LiCu₃S₂ (Ibam, No. 72) was studied in r2SCAN meta-GGA, where its distance to the convex hull equals 54 meV per atom, its energy of cohesion equals 3.69 eV atom⁻¹ and its crystallographic density Dx equals 4.07 g/cm^3.
RbY(NH₂)₄ (C2/c, No. 15) was studied in r2SCAN meta-GGA, where its distance to the convex hull equals 0.0 meV per atom, its energy of cohesion equals 3.67 eV atom⁻¹ and its crystallographic density Dx equals 2.43 g/cm^3.